Computed values

At the r²SCAN+U level, Mo2P3O11 [C2, no. 5] shows a bulk over shear modulus of 2.05, a longitudinal sound speed of 6.10 km/s, a transverse sound speed of 3.32 km/s, a mean sound speed of 3.70 km/s, a Debye temperature of 462 K and a minimum lattice thermal conductivity of 1.2 W/(m K).
At the r²SCAN level, ZnZr3 [P4/mmm, no. 123] (remark: metallic, and in good metals electrons carry most of the heat) shows a bulk over shear modulus of 2.46, a longitudinal sound speed of 4.79 km/s, a transverse sound speed of 2.46 km/s, a mean sound speed of 2.75 km/s, a Debye temperature of 297 K and a minimum lattice thermal conductivity of 0.71 W/(m K).
According to r²SCAN, Na4Mg(SCN)6 [P-31c] has a bulk over shear modulus of 1.52, a longitudinal sound speed of 3.81 km/s, a transverse sound speed of 2.26 km/s, a mean sound speed of 2.50 km/s, a Debye temperature of 277 K and a minimum lattice thermal conductivity of 0.64 W/(m K).
According to r²SCAN, V5Ru6Ir [Immm] (remark: metallic, and in good metals electrons carry most of the heat) has a bulk over shear modulus of 2.58, a longitudinal sound speed of 6.28 km/s, a transverse sound speed of 3.18 km/s, a mean sound speed of 3.56 km/s, a Debye temperature of 445 K and a minimum lattice thermal conductivity of 1.2 W/(m K).
At the r²SCAN level, AuMnCr2N [Pmm2, no. 25] (remark: metallic, and in good metals electrons carry most of the heat) shows a bulk over shear modulus of 1.65, a longitudinal sound speed of 5.24 km/s, a transverse sound speed of 3.03 km/s, a mean sound speed of 3.36 km/s, a Debye temperature of 426 K and a minimum lattice thermal conductivity of 1.1 W/(m K).